r2SCAN run on silver barium gallium oxide AgBa2GaO4 (P4/mmm) finished: total magnetic moment = 0.00 μB/formula unit